Q: What does the study of a defect in HSE06 (with r2SCAN's lattice and size correction) give for a Cu$_{Si}$ center in α-quartz SiO$_2$ (P3$_2$21, trigonal)?
A: The defect's acceptor level by HSE06, above the valence-band top is 1.92 eV and the defect's deepest level by HSE06, from the nearer band edge is 3.50 eV.

Q: What does the study of a defect in HSE06 (with r2SCAN+rVV10's lattice and size correction) give for a Mn$_{Bi}$ center in Bi$_2$Se$_2$S (Pnma, orthorhombic)?
A: The defect's acceptor level by HSE06, above the valence-band top is 0.39 eV.